HSE06+BSE gives BaPbF6 (space group R-3m) a ground-state direct-exciton binding energy of 2.020 eV, a lowest dipole-allowed exciton energy of 3.898 eV and a BSE refractive index at 589 nm of 1.701. PBEsol+DMFT gives cubic Cu3 Na1 S4 Ti1 (space group P-43m) a theoretical bandgap energy of 1.6 eV. DFT (r2SCAN) predicts that monoclinic Mg1 O12 Ru2 Sr6 (space group C2/m) (temperature: 600 K) has a median mean free path Λ of thermal energy carriers of 13 nm, a median velocity of the phonons responsible for heat conduction of 3.3 km s⁻¹ and a median phonon scattering time for heat-carrying modes of 4.0 ps. r2SCAN and r2SCAN+rVV10 predicts that monoclinic CuH10C10P2O2I (space group C2) has an ε_s of 4. DFT (r2SCAN) predicts that tetragonal Cr1 Mo4 Nb1 (space group P4/mmm) has a width of the hyperbolic region of 0.00 eV and an average interband contribution to Im(ε) in the 800–2500 nm range of 50. DFT (r2SCAN) predicts that triclinic ordered Ba2Sr0.25Ca0.75WO6 (space group P-1) has a ⟨V_Bader⟩(Ba) of 23.2 Å³, a ⟨V_Bader⟩(Sr) of 15.0 Å³, a ⟨V_Bader⟩(Ca) of 11.0 Å³, a ⟨V_Bader⟩(W) of 8.5 Å³ and a ⟨V_Bader⟩(O) of 14.0 Å³. DFT (r2SCAN) gives Ca2Ag2In (space group Immm) an orbital-resolved DOS at E_F for Ca 3d (eV⁻¹ per Ca atom) of 0.35, an orbital-resolved DOS at E_F for Ag 4d (eV⁻¹ per Ag atom) of 0.040, an orbital-resolved DOS at E_F for In 5s (eV⁻¹ per In atom) of 0.030 and an orbital-resolved DOS at E_F for In 5p (eV⁻¹ per In atom) of 0.86. DFT (r2SCAN) gives tetragonal Ba2 Ga3 Pt4 Sc1 (space group P-4m2) (remark: metallic, and in good metals electrons carry most of the heat) a B/G ratio of 4.39, a longitudinal elastic wave velocity (v_l) of 3.29 km s⁻¹, a speed of sound (transverse waves) of 1.37 km s⁻¹, an average acoustic velocity of 1.55 km s⁻¹, a T_Debye of 166 K and a lower limit of lattice thermal conductivity of 0.43 W m-1 K-1.